Simulation summary

formula & space group & functional & result \\
\hline
Ni5Ag intermetallic & P4/mmm & EAM (force field) & conventional cell volume (Z = 1) 72.77 Å³ \\
CuZn intermetallic & I41/amd & DFT-r2SCAN & volume of the conventional unit cell 99.68 Å³; number of formula units Z 4; volume per atom 12.46 Å³ \\